Computed values

trigonal Ba3Pd6Sb2As (space group P-3m1, #164)
functional: r²SCAN+rVV10
enthalpy of formation: -0.77 eV atom⁻¹

cubic intermetallic MnCuCoAl (space group F-43m, #216)
functional: RPA@PBEsol
remark: doubtful: it includes the strain energy of another functional's geometry
enthalpy of formation: -0.20 eV atom⁻¹

triclinic SrAs2Se4 (space group P1, #1)
functional: r²SCAN+rVV10
enthalpy of formation: -0.71 eV atom⁻¹

cubic intermetallic PrTl (space group Pm-3m, #221)
functional: r2SCAN meta-GGA
enthalpy of formation: -0.51 eV atom⁻¹

Pb3Nb2TiO9 (space group P-3m1)
functional: GAM
enthalpy of formation: -1.77 eV atom⁻¹

LiSc2TaO6 (space group R3)
functional: optPBE-vdW
enthalpy of formation: -3.34 eV atom⁻¹

tetragonal AgCd2AlTe4 (silver cadmium aluminum telluride) (space group I-42m, #121)
functional: r²SCAN+rVV10
enthalpy of formation: -0.46 eV atom⁻¹

rhombohedral RbScTe2 (rubidium scandium telluride) (space group R-3m, #166)
functional: RPA@r²SCAN
remark: doubtful: it includes the strain energy of another functional's geometry
enthalpy of formation: -1.46 eV atom⁻¹

monoclinic ordered Sn0.1Ge0.9 (space group Cm, #8)
functional: r²SCAN+rVV10
enthalpy of formation: 0.02 eV atom⁻¹

Pt2InGe (space group Pbcm)
functional: r2SCAN meta-GGA
enthalpy of formation: -0.57 eV atom⁻¹

tetragonal Hf3TiTa4Si9P3S4 (space group P4mm, #99)
functional: r2SCAN meta-GGA
enthalpy of formation: -0.89 eV atom⁻¹

orthorhombic SnSbP (space group Pbam, #55)
functional: r²SCAN+rVV10
enthalpy of formation: -0.02 eV atom⁻¹

orthorhombic intermetallic Zr3Al4 (space group Immm, #71)
functional: r2SCAN meta-GGA
enthalpy of formation: -0.54 eV atom⁻¹

NbWSeTe3 (space group P3m1)
functional: MS2
remark: doubtful: it includes the strain energy of another functional's geometry
enthalpy of formation: -0.41 eV atom⁻¹

tetragonal Ba2SeF2 (space group I4/mmm, #139)
functional: DFT-LDA
enthalpy of formation: -3.45 eV atom⁻¹

monoclinic Na3Cd2HfO6 (sodium cadmium hafnium oxide) (space group C2/m, #12)
functional: r2SCAN meta-GGA
enthalpy of formation: -1.99 eV atom⁻¹

tetragonal intermetallic VCr7 (space group I4/mmm, #139)
functional: r²SCAN+rVV10
remark: doubtful: a missing or small moment may come from starting with too little spin, or none
enthalpy of formation: 0.17 eV atom⁻¹

hexagonal RuO3 (ruthenium(VI) oxide) (space group P6322, #182)
functional: DFT (PBEsol)
enthalpy of formation: -0.85 eV atom⁻¹

ScSbTe (space group P4/nmm)
functional: rSCAN
enthalpy of formation: -0.91 eV atom⁻¹

monoclinic BiSbSe3 (space group Cc, #9)
functional: MACE-MPA-0 (machine-learned potential)
remark: doubtful: it relaxed to a cell whose proportions differ from the given one's by over 8%
enthalpy of formation: -0.26 eV atom⁻¹

orthorhombic Rb4Pd2PoSe2S (space group Pmm2, #25)
functional: vdW-DF3-opt2
enthalpy of formation: -0.84 eV atom⁻¹

Sc2TaNbGe2 (space group P-4m2)
functional: r2SCAN meta-GGA
enthalpy of formation: -0.69 eV atom⁻¹

trigonal AgAuNb2Se4 (silver gold niobium selenide) (space group P-3m1, #164)
functional: r2SCAN meta-GGA
enthalpy of formation: -0.69 eV atom⁻¹

orthorhombic intermetallic Sc2Zn7 (space group Cmcm, #63)
functional: r2SCAN meta-GGA
enthalpy of formation: -0.33 eV atom⁻¹